C54 TiGe$_2$ (Fddd, No. 70), (131) facet; DFT (r2SCAN) (remark: on (131), with the saddle 0.50 eV below the gas); barrier to splitting gaseous H2O in r2SCAN: 0.00 eV
W$_3$NiB$_3$ (Cmcm, No. 63), (130) facet; DFT (r2SCAN) (remark: on (130), with the saddle 0.18 eV below the gas); barrier to splitting gaseous H2O in r2SCAN: 0.00 eV
Ta$_4$Zn (P2$_1$/m, No. 11), (001) facet; DFT (r2SCAN) (remark: on (001), nearest to Zn); barrier to splitting gaseous H2O in r2SCAN: 0.53 eV; barrier to splitting adsorbed H2O in r2SCAN: 0.92 eV; transition-state energy for splitting H2O in r2SCAN: 0.53 eV